{"formula": "KOsOCl₄", "sg": "C2/m", "xc": "rev-vdW-DF2", "remark": "other calculations of this phase find no net moment", "total spin moment per formula unit [μB]": 0.88}